DFT results

When La4OsRhFe2Si8 in Cm is calculated with r2SCAN, the cell volume is 595.4 Å³ and the number of formula units Z is 2.

When Cu2CdSiTeS3 in Cm is calculated with r2SCAN, the cell volume is 337.4 Å³ and the number of atoms in the cell is 16.

When Ca2Ga4SnGe (calcium gallium tin germanide) in Cmmm is calculated with PBEsol, the cell volume is 329.3 Å³ and the number of atoms in the cell is 16.

We ran r2SCAN on the W-Mo compound W3Mo5 in Im-3m and found that its cell volume (16 atoms) is 252.9 Å³.

When NbS2 (niobium sulfide) in P4_2/mnm is calculated with PET-OMAD-S (machine-learned potential), the cell volume (Z = 2) is 117.6 Å³ and the volume per atom is 19.60 Å³.

We ran r2SCAN on the Tm-Pd-In compound TmPd2In in Fm-3m and found that its cell volume is 298.6 Å³ and its number of formula units Z is 4.

When β-Na2S2 in P63/mmc is calculated with r2SCAN+rVV10, the cell volume (Z = 2) is 172.2 Å³.

When CuAl6Ge2 (copper aluminum germanide) in P-62m is calculated with r2SCAN, the cell volume (9 atoms) is 146.7 Å³.

When Ho2UN4 in Pbam is calculated with r2SCAN, the cell volume is 195.0 Å³ and the number of atoms in the cell is 14.

When the Mo-Ni compound MoNi5 in Cmmm is calculated with HSE06, the cell volume is 133.8 Å³, the number of formula units Z is 2 and the volume per atom is 11.15 Å³.

We ran r2SCAN on orthorhombic Fe3B in Pnma and found that its cell volume is 159.0 Å³ and its number of atoms in the cell is 16.

When SrCaMoAgO6 in Cm is calculated with PBEsol, the cell volume (20 atoms) is 263.0 Å³.

We ran rev-vdW-DF2 on GeSnO2 in P4mm and found that its cell volume is 64.06 Å³ and its number of formula units Z is 1.

We ran r2SCAN+rVV10 on the Mg-Pd-In compound MgPdIn3 in C2/m and found that its cell volume is 445.2 Å³ and its number of formula units Z is 4.

We ran MACE-MPA-0 (machine-learned potential) on Zr3O (zirconium oxide) in P6_322 and found that its cell volume is 146.3 Å³ and its number of atoms in the cell is 8.

We ran SCAN on the Sc-Ir-Ga-Al compound Sc3IrGa2Al3 in P-62m and found that its cell volume (9 atoms) is 156.6 Å³ and its volume per atom is 17.40 Å³.

We ran r2SCAN on the Sc-Zr-Bi compound ScZrBi in I4/mmm and found that its cell volume (Z = 4) is 285.0 Å³ and its volume per atom is 23.75 Å³.

We ran r2SCAN+rVV10 on RbKLi2Se2 (rubidium potassium lithium selenide) in P4mm and found that its cell volume (6 atoms) is 150.3 Å³.

We ran MACE-MPA-0 (machine-learned potential) on Pb2TeS in P4/mmm and found that its cell volume is 127.0 Å³ and its number of atoms in the cell is 4.

We ran PBE+D3(BJ) on GaSbP2 in P3m1 and found that its cell volume is 193.8 Å³ and its number of formula units Z is 2.

We ran rev-vdW-DF2 on MoSeTe in P3m1 and found that its cell volume is 273.9 Å³ and its number of formula units Z is 4.

When SnGe3Se4 in R3m is calculated with r2SCAN+rVV10, the cell volume (hexagonal axes) is 577.2 Å³ and the number of formula units Z is 3.

We ran r2SCAN on the Hf-Zr-Ru compound HfZr5Ru6 in Immm and found that its cell volume is 413.8 Å³ and its number of atoms in the cell is 24.

We ran r2SCAN on TiB in Cmcm and found that its cell volume (8 atoms) is 84.64 Å³ and its volume per atom is 10.58 Å³.

When RbMgH2F in P4/mmm is calculated with PBEsol, the cell volume is 67.43 Å³, the number of formula units Z is 1 and the volume per atom is 13.49 Å³.

We ran r2SCAN+rVV10 on Na2SrHgBr6 in R3 and found that its cell volume (hexagonal axes, Z = 3) is 925.5 Å³ and its volume per atom is 30.85 Å³.

We ran PBE on rutile MgF2 in P42/mnm and found that its cell volume is 68.10 Å³ and its number of formula units Z is 2.

We ran EAM (force field) on the Mg-Pd-Ag compound MgPd5Ag4 in P4/mmm (remark: doubtful: it relaxed to a cell whose proportions differ from the given one's by over 8%) and found that its cell volume (Z = 1) is 164.6 Å³.

When CsKPuCl6 in Cc is calculated with r2SCAN+U, the cell volume (Z = 4) is 1164 Å³ and the volume per atom is 32.34 Å³.

When GdHg2Sn in P4/mmm is calculated with r2SCAN, the cell volume (4 atoms) is 97.64 Å³ and the volume per atom is 24.41 Å³.

When ilmenite-type LiNbO3 is calculated with PBE, the cell volume (hexagonal axes, 30 atoms) is 343.3 Å³ and the volume per atom is 11.44 Å³.

We ran LDA on HfVN2 in P-6m2 and found that its cell volume (4 atoms) is 38.62 Å³ and its volume per atom is 9.656 Å³.